Computed values

With r2SCAN, we obtain for Gd2SeCl4 [C2/c] a total spin moment of 0.00 μB per formula unit.
Calculations on cubic Cr₃Ge (chromium germanide) [Fm-3m] with TASK (remark: another spin order may be lower) yield a total spin moment of 2.70 μB per formula unit.
With r2SCAN, we obtain for hexagonal Ba-Rh-In compound Ba₂Rh₃In [P6₃/mmc] a total spin moment of 0.00 μB per formula unit.
With r2SCAN, we obtain for monoclinic NaCuAsO₄ [P2₁/c] a total spin moment of 0.00 μB per formula unit.
Calculations on monoclinic MoFe₃B₄ (molybdenum iron boride) [Cc] with PBEsol (remark: another spin order may be lower) yield a total spin moment of 2.57 μB per formula unit.
With PBE, we obtain for cubic Co-Au-Cu-In compound CoAuCuIn [F-43m] (remark: another spin order may be lower) a total spin moment of 0.59 μB per formula unit.
Calculations on trigonal Fe-Au-In compound FeAu₂In₂ [P-3m1] with PBEsol (remark: another spin order may be lower) yield a total spin moment of 3.02 μB per formula unit.
With rev-vdW-DF2, we obtain for A15 V₃Si [Pm-3n] a total spin moment of 0.00 μB per formula unit.